First-principles data

cubic pyrochlore Sc2Ge2O7 was studied in HSE06, where its total magnetic moment equals 0.00 μB/formula unit.

α-IrLi2O3 was studied in B3LYP, where its total magnetic moment equals 0.00 μB/formula unit.

tetragonal MnTi2Si2 [P4/mbm, tetragonal] was studied in r2SCAN, where its total magnetic moment equals 2.14 μB/formula unit.

BaCoO2 [C2/c] was studied in r2SCAN, where its total magnetic moment equals 0.00 μB/formula unit.

hexagonal Ni3Ta2Si [P63/mmc, hexagonal] was studied in r2SCAN, where its total magnetic moment equals 2.9 μB/formula unit.

orthorhombic AlHf3O [Cmcm, orthorhombic] was studied in PBEsol, where its total magnetic moment equals 0.00 μB/formula unit.

trigonal HfCuTe2 [P3m1, trigonal] was studied in r2SCAN, where its total magnetic moment equals 0.00 μB/formula unit.

Within PBEsol+SOC, orthorhombic NiIrMnMo [Pmmm, orthorhombic] (remark: doubtful; another spin order may be lower) is found to have a total magnetic moment of 1.65 μB/formula unit.

BaGaAlO4 [P63] was studied in r2SCAN, where its total magnetic moment equals 0.00 μB/formula unit.

monoclinic CoFe3MnAs4 [Cm, monoclinic] was studied in r2SCAN (remark: the magnetic order is undecided), where its total magnetic moment equals 10.68 μB/formula unit.

B11 AgTi [P4/nmm, tetragonal] was studied in r2SCAN, where its total magnetic moment equals 0.00 μB/formula unit.

Within r2SCAN, monoclinic TaTiPbTlS6 [P21/m, monoclinic] is found to have a total magnetic moment of 0.00 μB/formula unit.

Within PBEsol, half-Heusler NiDySb (remark: other calculations of this phase find no net moment) is found to have a total magnetic moment of 4.95 μB/formula unit.

Within r2SCAN+U, orthorhombic CuSrO2 [Cmcm, orthorhombic] is found to have a total magnetic moment of 0.00 μB/formula unit.

trigonal Co8MoW2Ti [P3m1, trigonal] was studied in r2SCAN (remark: another spin order may be lower), where its total magnetic moment equals 14.09 μB/formula unit.

YRhIn [P-62m] was studied in r2SCAN, where its total magnetic moment equals 0.00 μB/formula unit.

Within PBEsol, trigonal GaHf3B3Sb2 [P321, trigonal] is found to have a total magnetic moment of 0.00 μB/formula unit.

rhombohedral Bi2Ca2TeCl5 [R3m, rhombohedral] was studied in r2SCAN+rVV10, where its total magnetic moment equals 0.00 μB/formula unit.

Within r2SCAN+rVV10, Ag8Nb9S17F [P63mc] is found to have a total magnetic moment of 0.00 μB/formula unit.

Within r2SCAN, orthorhombic Al7Cu5Np [Imm2, orthorhombic] is found to have a total magnetic moment of 0.00 μB/formula unit.

cubic UNaO3 [Pm-3m, cubic] was studied in r2SCANh (remark: another spin order may be lower), where its total magnetic moment equals 1.0 μB/formula unit.

Within r2SCAN+U, monoclinic SrFe3P4O14 [P21/c, monoclinic] is found to have a total magnetic moment of 0.00 μB/formula unit.

rhombohedral Sn2CdAs2 [R-3m, rhombohedral] was studied in r2SCAN+rVV10, where its total magnetic moment equals 0.00 μB/formula unit.

tetragonal AlTc2Si2 [I4/mmm, tetragonal] was studied in r2SCAN, where its total magnetic moment equals 0.2 μB/formula unit.

triclinic Mg2ScCr3O12C2 [P1, triclinic] was studied in r2SCAN (remark: the magnetic order is undecided), where its total magnetic moment equals 0.00 μB/formula unit.

Within PBE, HfReC2 [P63/mmc] is found to have a total magnetic moment of 0.00 μB/formula unit.

Within r2SCAN, BeAl7Ta16O48 [Cmmm] is found to have a total magnetic moment of 1.00 μB/formula unit.

FeZn [Pm-3m] was studied in SCAN (remark: another spin order may be lower), where its total magnetic moment equals 2.76 μB/formula unit.

Within HSE06, HgZnS2 [R3m] is found to have a total magnetic moment of 0.00 μB/formula unit.

Within r2SCAN+D4, orthorhombic GeF2 [P212121, orthorhombic] is found to have a total magnetic moment of 0.00 μB/formula unit.

Within r2SCAN, tetragonal SnOsSc2 [P4/mmm, tetragonal] is found to have a total magnetic moment of 0.00 μB/formula unit.

Within r2SCAN+U, α-NaFeO2 [R-3m] is found to have a total magnetic moment of 0.00 μB/formula unit.